First-principles data

Crystal	Symmetry	Case	Method	Result
As2Cl9Cs3	P-3m1	-	PBEsol	mean atomic volume 29.6 Å³ per atom
Ca2MnAlO5	Ima2	-	HSE06	maximum absolute site-projected moment within Mn spheres 3.31 Bohr magnetons
CaIn7Pd2	I4/mmm	-	r2SCAN	mean atomic volume 23.2 Å³ per atom
Al2InW	I4/mmm	-	PBEsol	DOS near EF (about ±0.2 eV) 0.747 states/eV per atom; average Fermi velocity 2.659 10⁵ m/s
rhombohedral perovskite AlLaO3	-	Al-site Cr (Cr_Al)	r²SCAN with HSE06 band edges	FWHM at room temperature of the luminescence from electron capture by a centre of charge +1 0.65 eV
IrNb	Pmma	-	r2SCAN	stiffness coefficient c11 440 GPa; stiffness coefficient c12 187 GPa; stiffness coefficient c13 193 GPa; stiffness coefficient c22 450 GPa; stiffness coefficient c23 170 GPa; stiffness coefficient c33 461 GPa
β-GeS2	P2_1/c	vacant S site (Va_S), site 4e at 0.33 0.03 0.8	HSE06	transition level ε(0/2+) measured from the VBM 0.63 eV; transition level ε(0/2+) measured down from the CBM 2.84 eV; transition level ε(-/0) measured from the VBM 2.89 eV; transition level ε(-/0) measured down from the CBM 0.58 eV; transition level ε(2-/-) measured from the VBM 3.00 eV; transition level ε(2-/-) measured down from the CBM 0.47 eV
wurtz-stannite CdCu2Se4Si	-	+2% uniaxial strain along [010]	SevenNet-l3i5 (machine-learned potential)	lowest optical phonon frequency at Γ (imaginary shown as negative) 39.87 cm-1
La2Bi7O14	P1	-	r2SCAN	mean atomic volume 18.0 Å³ per atom
Br	Fmmm	at 2 GPa	LDA	lowest optical phonon frequency at Γ (imaginary shown as negative) -28.08 cm-1
Sc8AlC4	I4/m	-	r2SCAN	minimum Sc–C interatomic distance 2.27 angstrom; minimum Sc–Al interatomic distance 3.23 angstrom
S3TeTl	C2/m	-	r²SCAN+rVV10	effective electron mass in the b direction 0.23 m_e; electron mass in a direction 2° away from the perpendicular to the b–c plane 0.50 m_e; electron mass 2° off the c-axis 2.4 m_e